{"compound": "YBi(PO4)2", "space_group": "I-4m2", "method": "DFT (r2SCAN)", "per-atom electron population of the occupied P(3p) states": 1.0, "occupied P 3p band center relative to the valence band maximum [eV]": -5.28, "per-atom electron population of the occupied O(2p) states": 5.0, "occupied O 2p band center relative to the valence band maximum [eV]": -2.95}
{"compound": "LiTlUS3", "space_group": "Cmcm", "method": "DFT (r2SCAN)", "per-atom electron population of the occupied Tl(6s) states": 1.9, "occupied Tl 6s band center relative to the valence band maximum [eV]": -4.89, "per-atom electron population of the occupied Tl(6p) states": 0.8, "per-atom electron population of the occupied U(6d) states": 2.4, "per-atom electron population of the occupied U(5f) states": 2.9, "occupied U 5f band center relative to the valence band maximum [eV]": -0.81}
{"compound": "Sc₃C₂", "space_group": "R3̄m", "method": "r2SCAN+rVV10", "per-atom electron population of the occupied Sc(3d) states": 1.7, "per-atom electron population of the occupied C(2p) states": 3.5, "barycentre of the filled part of the C 2p band referenced to the Fermi energy [eV]": -1.76}
{"compound": "SrC6", "space_group": "P63/mmc", "method": "DFT (r2SCAN)", "per-atom electron population of the occupied C(2p) states": 3.0, "barycentre of the filled part of the C 2p band referenced to the Fermi energy [eV]": -7.85}
{"compound": "LiBeP", "space_group": "P4/nmm", "method": "DFT (r2SCAN)", "per-atom electron population of the occupied P(3p) states": 4.1, "occupied P 3p band center relative to the valence band maximum [eV]": -3.08}
{"compound": "HfTiSbAs", "space_group": "P6̄m2", "method": "DFT (r2SCAN)", "per-atom electron population of the occupied Hf(5d) states": 3.2, "barycentre of the filled part of the Hf 5d band referenced to the Fermi energy [eV]": -3.06, "per-atom electron population of the occupied Ti(3d) states": 3.0, "barycentre of the filled part of the Ti 3d band referenced to the Fermi energy [eV]": -2.16, "per-atom electron population of the occupied Sb(5s) states": 1.5, "barycentre of the filled part of the Sb 5s band referenced to the Fermi energy [eV]": -9.93}
{"compound": "Ti₈Mo₂Fe", "space_group": "C2/m", "method": "DFT (r2SCAN)", "per-atom electron population of the occupied Ti(3d) states": 2.9, "barycentre of the filled part of the Ti 3d band referenced to the Fermi energy [eV]": -1.53, "per-atom electron population of the occupied Mo(4d) states": 5.5, "barycentre of the filled part of the Mo 4d band referenced to the Fermi energy [eV]": -1.87, "per-atom electron population of the occupied Fe(3d) states": 6.9, "barycentre of the filled part of the Fe 3d band referenced to the Fermi energy [eV]": -2.04}
{"compound": "IrZn₅", "space_group": "Cmmm", "method": "DFT (r2SCAN)", "per-atom electron population of the occupied Ir(5d) states": 8.7, "barycentre of the filled part of the Ir 5d band referenced to the Fermi energy [eV]": -2.73, "per-atom electron population of the occupied Zn(3d) states": 10, "barycentre of the filled part of the Zn 3d band referenced to the Fermi energy [eV]": -7.85}
{"compound": "KCdB3O6", "space_group": "C2/c", "method": "DFT (r2SCAN)", "per-atom electron population of the occupied K(3p) states": 6.0, "occupied K 3p band center relative to the valence band maximum [eV]": -11.15, "per-atom electron population of the occupied Cd(4d) states": 9.9, "occupied Cd 4d band center relative to the valence band maximum [eV]": -5.73, "per-atom electron population of the occupied B(2p) states": 1.1, "occupied B 2p band center relative to the valence band maximum [eV]": -4.80}
{"compound": "Y₁₀RhCd₃", "space_group": "P6₃/mmc", "method": "DFT (r2SCAN)", "per-atom electron population of the occupied Y(4d) states": 2.1, "barycentre of the filled part of the Y 4d band referenced to the Fermi energy [eV]": -1.20, "per-atom electron population of the occupied Rh(4d) states": 8.4, "barycentre of the filled part of the Rh 4d band referenced to the Fermi energy [eV]": -2.92, "per-atom electron population of the occupied Cd(4d) states": 9.9, "barycentre of the filled part of the Cd 4d band referenced to the Fermi energy [eV]": -8.77}
{"compound": "Cs₃Ag₂HgF₉", "space_group": "P3̄m1", "method": "DFT (r2SCAN)", "per-atom electron population of the occupied Cs(5p) states": 6.0, "barycentre of the filled part of the Cs 5p band referenced to the Fermi energy [eV]": -6.39, "per-atom electron population of the occupied Ag(4d) states": 9.4, "barycentre of the filled part of the Ag 4d band referenced to the Fermi energy [eV]": -2.72, "per-atom electron population of the occupied Hg(5d) states": 9.9, "barycentre of the filled part of the Hg 5d band referenced to the Fermi energy [eV]": -5.10}
{"compound": "Ti₂Nb₄C₃Sb₃", "space_group": "C2/c", "method": "DFT (r2SCAN)", "per-atom electron population of the occupied Ti(3d) states": 2.9, "barycentre of the filled part of the Ti 3d band referenced to the Fermi energy [eV]": -2.71, "per-atom electron population of the occupied Nb(4d) states": 4.2, "barycentre of the filled part of the Nb 4d band referenced to the Fermi energy [eV]": -3.35, "per-atom electron population of the occupied C(2p) states": 3.3, "barycentre of the filled part of the C 2p band referenced to the Fermi energy [eV]": -4.24}